[DFT-PBEsol] C15 LuFe2 (Fd-3m): unit cell volume (Z = 8) = 343.7 Å³
[r2SCAN+U] calcium cobalt fluoride CaCoF4 (Cmmm): cell volume V = 164.0 Å³, number of atoms in the cell = 12
[vdW-DF2] barium silver copper germanide Ba2Ag4CuGe3 (P-4m2): volume of the conventional unit cell = 258.2 Å³, number of formula units Z = 1
[PBE+D3(BJ)] SnSiGe2S4Se4 (Pm): unit cell volume = 255.8 Å³, number of formula units Z = 1, volume per atom = 21.32 Å³
[DFT-PBEsol] yttrium rhodium phosphide YRh3P (I4mm): cell volume V = 160.2 Å³, number of atoms in the cell = 10
[DFT (r2SCAN)] ytterbium tungsten oxide YbWO4 (Cmmm): cell volume (12 atoms) = 153.5 Å³, volume per atom = 12.80 Å³
[PET-OMAD-S (machine-learned potential)] Ni-Ru-Al compound Ni4Ru3Al (Pmmm): volume of the unit cell = 95.11 Å³, number of atoms in the cell = 8
[r2SCAN+U] RhVOF4 (P-1): unit cell volume = 346.1 Å³, number of atoms in the cell = 28
[MACE-MPA-0 (machine-learned potential)] La-Au-Ag-In compound La2Au4AgIn (R-3m) (remark: doubtful: it relaxed to a cell whose proportions differ from the given one's by over 8%): cell volume V (hexagonal axes, 24 atoms) = 568.6 Å³
[DFT (r2SCAN)] cubic Rb2KCrF6: volume of the conventional unit cell = 683.2 Å³, number of atoms in the cell = 40, volume per atom = 17.08 Å³
[DFT-PBEsol] delta-TaNO: cell volume = 156.0 Å³, number of formula units Z = 4
[HSE12s] yttrium copper selenide YCuSe2 (C2/m): volume of the conventional unit cell (Z = 4) = 379.6 Å³